DFT results

Task: estimate the r²SCAN result for Sr2Au15In2 (R-3m).
Answer: reflectance (450 nm) 52 %, reflectance (550 nm) 62 %, reflectance (633 nm) 70 % and reflectance (650 nm) 71 %

Task: estimate the r²SCAN result for TaCoAl2 (P4/mmm).
Answer: reflectance (450 nm) 50 %, reflectance (550 nm) 49 %, reflectance (633 nm) 53 % and reflectance (650 nm) 53 %

Q: What does r²SCAN give for CsCl-type CaPd (Pm-3m)?
A: The reflectance (450 nm) is 47 %, the reflectance (550 nm) is 67 %, the reflectance (633 nm) is 75 % and the reflectance (650 nm) is 76 %.

Q: What does r²SCAN give for intermetallic TiWIr6 (P4/mmm)?
A: The reflectance (450 nm) is 65 %, the reflectance (550 nm) is 64 %, the reflectance (633 nm) is 64 % and the reflectance (650 nm) is 63 %.

Q: What does r²SCAN give for L12 TbTl3?
A: The reflectance (450 nm) is 65 %, the reflectance (550 nm) is 72 %, the reflectance (633 nm) is 75 % and the reflectance (650 nm) is 75 %.

Q: What does r²SCAN give for Zr2B (C2/m)?
A: The reflectance (450 nm) is 52 %, the reflectance (550 nm) is 57 %, the reflectance (633 nm) is 60 % and the reflectance (650 nm) is 60 %.

Task: estimate the r²SCAN result for Mo2Al (P-3m1).
Answer: reflectance (450 nm) 60 %, reflectance (550 nm) 55 %, reflectance (633 nm) 51 % and reflectance (650 nm) 51 %

Task: estimate the r²SCAN result for Zr5Sn3Si (zirconium tin silicide) (P63/mcm).
Answer: reflectance (450 nm) 46 %, reflectance (550 nm) 50 %, reflectance (633 nm) 53 % and reflectance (650 nm) 52 %

Task: estimate the r²SCAN result for ScPd2Si (scandium palladium silicide) (Cmcm).
Answer: reflectance (450 nm) 48 %, reflectance (550 nm) 51 %, reflectance (633 nm) 48 % and reflectance (650 nm) 49 %

Task: estimate the r²SCAN result for intermetallic Au3Ga2Al (Pmmn).
Answer: reflectance (450 nm) 71 %, reflectance (550 nm) 69 %, reflectance (633 nm) 67 % and reflectance (650 nm) 67 %

Q: What does r²SCAN give for ZrTi2AuN (zirconium titanium gold nitride) (P4/mmm)?
A: The reflectance (450 nm) is 53 %, the reflectance (550 nm) is 50 %, the reflectance (633 nm) is 54 % and the reflectance (650 nm) is 54 %.

Q: What does r²SCAN give for Sr2Au6ZnSi (strontium gold zinc silicide) (R-3m)?
A: The reflectance (450 nm) is 53 %, the reflectance (550 nm) is 61 %, the reflectance (633 nm) is 64 % and the reflectance (650 nm) is 63 %.

Task: estimate the r²SCAN result for intermetallic ThNi (Pnma).
Answer: reflectance (450 nm) 58 %, reflectance (550 nm) 59 %, reflectance (633 nm) 62 % and reflectance (650 nm) 62 %

Q: What does r²SCAN give for ScIr4Ge2 (scandium iridium germanide) (P42/mnm)?
A: The reflectance (450 nm) is 55 %, the reflectance (550 nm) is 57 %, the reflectance (633 nm) is 56 % and the reflectance (650 nm) is 56 %.

Q: What does r²SCAN give for K3Li2AlF9 (potassium lithium aluminum fluoride) (P-3m1)?
A: The reflectance (450 nm) is 2 %, the reflectance (550 nm) is 1 %, the reflectance (633 nm) is 1 % and the reflectance (650 nm) is 1 %.

Q: What does r²SCAN give for intermetallic Mg8Pt2Au (Immm)?
A: The reflectance (450 nm) is 62 %, the reflectance (550 nm) is 56 %, the reflectance (633 nm) is 72 % and the reflectance (650 nm) is 74 %.